Simulation summary

According to DFT (r2SCAN), α-Eu2GeS4 has a magnetisation of 0.95 T. At the DFT (r2SCAN) level, Mg2AsP3 (C2) shows an energy of formation of -0.45 eV per atom.